Computed values

formula & symmetry & theory & result \\
\hline
barium gallium silicide BaGaSi & P-6m2 & r2SCAN & mean Bader charge (Ba) 1.17 e; mean Bader charge (Ga) -0.37 e; mean Bader charge (Si) -0.80 e \\
LiMn3Se2S4 & P-3m1 & r2SCAN+rVV10 & mean Bader charge (Li) 0.89 e; mean Bader charge (Mn) 1.27 e; mean Bader charge (Se) -0.54 e; mean Bader charge (S) -0.91 e \\